Formula  Space group  Case  Functional  Remark  Result
CuAg₅Br₈  I4̄  -  r²SCAN+U+rVV10  -  PDOS(E_F) of silver 4d orbitals per eV per atom of Ag 0.63; PDOS(E_F) of copper 3d orbitals per eV per atom of Cu 1.35; PDOS(E_F) of bromine 4p orbitals per eV per atom of Br 0.84
PaTl₂CsBr₈  P2/m  -  DFT-r2SCAN  -  r2SCAN band gap before spin-orbit correction 1.18 eV
CoMg₅O₆  C2/m  -  r²SCAN+U and HSE06  -  ε_inf 3.24; ε_0 − ε_∞ 6.98; real part of the refractive index 1.80; birefringence Δn 0.003; normal-incidence reflectance below the band gap 0.082; electronic dipole polarizability 11.5 Å³ per formula unit
NbSnScO₆  P4₂nm  -  DFT-r2SCAN  -  formation energy -2.82 eV/atom
PdP₄  P2₁/c  -  DFT-r2SCAN  -  bulk modulus K 95 GPa
AlMnCrB₂  Amm2  -  DFT-r2SCAN  -  formation energy -0.39 eV/atom
zinc-blende ZnTe  -  Oᵢ migration, charge state 0  DFT-r2SCAN  this method missed its lab check  three-dimensional diffusion barrier 0.88 eV
AlRu₄Sc₅  P4/mmm  -  DFT-r2SCAN  -  Al-site V_zz -0.56 ×10²¹ V/m²; aluminum electric field gradient (EFG) asymmetry parameter 0.00; abs(C_Q) for Al 1.98 MHz; max. NQR freq. (Al) 0.595 MHz